Y2NiAg [Amm2]
functional: r²SCAN
lowest zone-centre optic mode frequency (negative when imaginary): 97.11 cm⁻¹

Fe6Sn3Si2Ge [Immm]
functional: HSE
N(E) within ~0.4 eV of EF: 0.178 states/eV per atom
ΔE_mix vs. Fm-3m Fe2SnGe and Fm-3m Fe2SnSi: 3.978 meV per atom